{"compound": "AuCoNa2O4", "space_group": "Amm2, no. 38", "method": "DFT-HSE06", "calculated minimum direct band gap [eV]": 3.53, "calculated band gap with SOC [eV]": 3.46}
{"compound": "La2PdSb2", "space_group": "P63mc", "method": "r²SCAN+rVV10", "principal EFG component V_zz at the Pd site [×10²¹ V/m²]": 11.6, "EFG asymmetry (Pd)": 0.00, "magnitude of C_Q(Pd) [MHz]": 185, "highest ν_NQR(Pd) [MHz]": 55.5}
{"compound": "HgIn4P4S", "space_group": "R3m, no. 160", "system": "temperature: 300 K", "method": "r²SCAN+rVV10", "cubic anharmonicity of the forces at classical thermal amplitudes as a percentage of the harmonic term": 19, "four-phonon scattering as a percentage of all scattering of heat-carrying phonons": 26, "100 × κ_C/(κ_P + κ_C)": 1}
{"compound": "Se16V11 (100)", "space_group": "P-1, no. 2", "method": "DFT-PBEsol", "surface energy [J/m2]": 0.38}
{"compound": "Si(100) (Fd-3m) with a TlSe(110) (I4/mcm) overlayer", "method": "r²SCAN+rVV10", "work of separation W_sep [J/m2]": 1.18, "shortest film–substrate distance [Å]": 2.27, "interface dipole (ID) [eV]": -0.514}
{"compound": "Zr2PdGe2", "space_group": "C2/m", "method": "DFT-r2SCAN", "elastic stiffness C44 [GPa]": 81.2, "elastic stiffness C55 [GPa]": 80.9, "elastic stiffness C66 [GPa]": 79.3, "elastic stiffness C15 [GPa]": 3.9, "elastic stiffness C25 [GPa]": 6.5, "elastic stiffness C35 [GPa]": 2.4}
{"compound": "AgCu3Sc4", "space_group": "P4/mmm, no. 123", "method": "DFT-r2SCAN", "CIE 1976 lightness": 68, "CIELAB a*": 9, "b* (CIELAB color)": 10, "chroma (C*_ab)": 13}
{"compound": "As2Ta", "space_group": "P-1, no. 2", "method": "SCAN+rVV10", "calculated band gap [eV]": 0.00}